Simulation summary

r2SCAN+rVV10 with HSE06 band edges predicts that a substitutional bromine impurity at the selenium site in cinnabar-type HgSe (at the allowed chemical potentials that minimize its formation energy) (remark: further charges may be stable) has a formation energy for EF in the middle of the band gap of 0.28 eV. r2SCAN with HSE06 band edges predicts that N on O's site in Sr2AlNbO6 (Fm-3m) (in the growth that favours it most) has a formation energy for EF in the middle of the band gap of 1.48 eV. r2SCAN with HSE06 band edges predicts that P vacancy in skutterudite IrP3 (Im-3) (in the growth that favours it most) has a formation energy for EF in the middle of the band gap of 3.10 eV. r2SCAN+rVV10 with HSE06 band edges predicts that a substitutional fluorine impurity at the chlorine site in C8H14ClGaN6S2 (P-1, No. 2) (in equilibrium with the competing phases the host would decompose into) has a formation energy for EF in the middle of the band gap of -0.03 eV. r2SCAN+rVV10 with HSE06 band edges gives a substitutional lithium impurity at the magnesium site in MgBe2Te3 (Cc, No. 9) (at the allowed chemical potentials that minimize its formation energy) a formation energy for EF in the middle of the band gap of -0.19 eV. r2SCAN+rVV10 with HSE06 band edges predicts that In vacancy in Cu2InAlTe4 (I-42m) (in the growth that favours it most) (remark: further charges may be stable) has a formation energy for EF in the middle of the band gap of 1.49 eV. r2SCAN+rVV10 with HSE06 band edges gives a substitutional tellurium impurity at the iodine site in PbIBr (Pnma, No. 62) (at the allowed chemical potentials that minimize its formation energy) (remark: further charges may be stable) a formation energy for EF in the middle of the band gap of 0.85 eV. r2SCAN with HSE06 band edges predicts that Nd on Lu's site in LuTaO4 (I41/a) (in the growth that favours it most) (remark: further charges may be stable) has a formation energy for EF in the middle of the band gap of 0.35 eV. r2SCAN with HSE06 band edges predicts that a missing zinc atom in KZn2(BO3)Cl2 (R32, No. 155) (at the allowed chemical potentials that minimize its formation energy) (remark: further charges may be stable) has a formation energy for EF in the middle of the band gap of 2.60 eV. r2SCAN with HSE06 band edges gives O on P's site in MgSiP2 (Pna21) (site 4a at 0.05 0.61 0.36, in the growth that favours it most) a formation energy for EF in the middle of the band gap of 2.06 eV. r2SCAN with HSE06 band edges gives a missing fluorine atom in Sc(TeO3)F (Pnna, No. 52) (at the allowed chemical potentials that minimize its formation energy) (remark: further charges may be stable) a formation energy for EF in the middle of the band gap of 2.04 eV. r2SCAN with HSE06 band edges predicts that a substitutional chromium impurity at the aluminum site in sapphire (Al2O3) (at the allowed chemical potentials that minimize its formation energy) (remark: further charges may be stable) has a formation energy for EF in the middle of the band gap of 0.29 eV.